First-principles data

vdW-DF-C09 gives an Ag substitutional on Au in HfZr$_{2}$PtAu$_{2}$Al$_{3}$ [Amm2] (25% Ag) a DOS within ~0.4 eV of E$_{F}$ of 0.469 states/eV per atom.
MS0 predicts that CrZn$_{3}$ [I4/mmm] (spins ferromagnetic) has a DOS within ~0.4 eV of E$_{F}$ of 0.411 states/eV per atom, a spin polarisation of the electronic states near the Fermi level of -19.48 % and a largest atomic spin magnetic moment of 3.306 μB.
r²SCAN predicts that CrRhNi2 [F222] (remark: doubtful) has a DOS within ~0.4 eV of E$_{F}$ of 1.149 states/eV per atom and a largest atomic spin magnetic moment of 2.717 μB.
HSE12s predicts that a neutral Hf-site vacancy in ordered Hf$_{0.25}$Ti$_{0.75}$Si [Pmc2$_{1}$] (32-atom cell) has a DOS within ~0.4 eV of E$_{F}$ of 0.370 states/eV per atom.
r2SCAN-L predicts that ordered CaAl$_{0.5}$Ga$_{0.5}$N [I$\bar{4}$m2] (remark: doubtful) has a DOS within ~0.4 eV of E$_{F}$ of 0.167 states/eV per atom.
WC predicts that Ti2WAl3 [P2/m] has a DOS within ~0.4 eV of E$_{F}$ of 0.620 states/eV per atom.
r²SCAN gives Ta$_{2}$TiNb$_{12}$ [I4/m] (-2.25% uniaxial strain along [001], other dimensions held) a DOS within ~0.4 eV of E$_{F}$ of 1.351 states/eV per atom, a strain energy per atom of 7.249 meV/atom and an axial stress under uniaxial loading (tensile positive) of -5.979 GPa.
r²SCAN predicts that Ni$_{6}$Cu$_{5}$Al [Immm] (+1% uniaxial strain along [010]) has a DOS within ~0.4 eV of E$_{F}$ of 1.003 states/eV per atom, a strain energy per atom of 0.222 meV/atom and an axial stress under uniaxial loading (tensile positive) of 0.691 GPa.
GGA-PBEsol gives In5GaAl2Sb8 [Cm] a DOS within ~0.4 eV of E$_{F}$ of 0.377 states/eV per atom.
HSE06+D3(BJ) gives 4Hb-TaS$_{2}$ a DOS within ~0.4 eV of E$_{F}$ of 0.407 states/eV per atom.
GFN1-xTB (tight binding) gives Ti2SnPtS8 [P2/m] (-1% biaxial strain in the (001) plane) (remark: doubtful: it relaxed to a cell whose proportions differ from the given one's by over 8%) a DOS within ~0.4 eV of E$_{F}$ of 0.562 states/eV per atom, a strain energy per atom of 1.152 meV/atom and a mean in-plane stress σ$_{∥}$ (positive = tensile) of -1.290 GPa.
r²SCAN predicts that ZrMnRh$_{2}$ [P4/mmm] has a DOS within ~0.4 eV of E$_{F}$ of 0.323 states/eV per atom and a largest atomic spin magnetic moment of 3.946 μB.
r²SCAN predicts that AgGa$_{7}$ [Fm$\bar{3}$m] (remark: doubtful) has a DOS within ~0.4 eV of E$_{F}$ of 0.363 states/eV per atom.
r2SCAN+SOC predicts that a neutral Ta-site vacancy (site 3 of 5) in ordered Ta$_{0.875}$Nb$_{0.125}$C [P2/m] (32-atom cell) has a DOS within ~0.4 eV of E$_{F}$ of 0.281 states/eV per atom.
HSE06+D3(BJ) predicts that a Sc substitutional on Nb in 2H-NbSe$_{2}$ (12.5% Sc) (remark: doubtful: the cells may differ in a second way, such as a distortion that only some of them made, so their differences needn't come from the stated change) has a DOS within ~0.4 eV of E$_{F}$ of 0.315 states/eV per atom.
TASK gives NbMo$_{2}$O$_{8}$ [P$\bar{3}$m1] a DOS within ~0.4 eV of E$_{F}$ of 0.281 states/eV per atom.
LDA gives Pt$_{2}$Si$_{3}$ [P$\bar{4}$c2] a DOS within ~0.4 eV of E$_{F}$ of 0.414 states/eV per atom.
GGA-PBEsol predicts that a P substitutional on N (site 2 of 2) in Hf$_{4}$InN$_{3}$ [P6$_{3}$/mmc] (1 in 18) has a DOS within ~0.4 eV of E$_{F}$ of 0.252 states/eV per atom.
MS1 predicts that SrPd2Bi [R-3m] (remark: doubtful) has a DOS within ~0.4 eV of E$_{F}$ of 0.462 states/eV per atom.
LAK gives Pt3Ge2 [Cmcm] a DOS within ~0.4 eV of E$_{F}$ of 0.357 states/eV per atom.
vdW-DF predicts that the zirconium niobium rhenium sulfide ZrNb2ReS8 [P3m1] has a DOS within ~0.4 eV of E$_{F}$ of 0.609 states/eV per atom.
WC predicts that Ni$_{2}$Co$_{3}$RuSi$_{4}$ [P2/m] has a DOS within ~0.4 eV of E$_{F}$ of 0.676 states/eV per atom.
GGA-PBEsol predicts that a neutral N vacancy (site 2 of 4) in Zr5Ti3N8 [Cmm2] (32-atom cell) has a DOS within ~0.4 eV of E$_{F}$ of 0.374 states/eV per atom.
GGA-PBEsol predicts that ordered Pt$_{2}$AgIn$_{0.5}$Ga$_{0.5}$ [P4/mmm] (-2% biaxial strain in the (001) plane) has a DOS within ~0.4 eV of E$_{F}$ of 0.291 states/eV per atom, a strain energy per atom of 7.395 meV/atom and a mean in-plane stress σ$_{∥}$ (positive = tensile) of -3.569 GPa.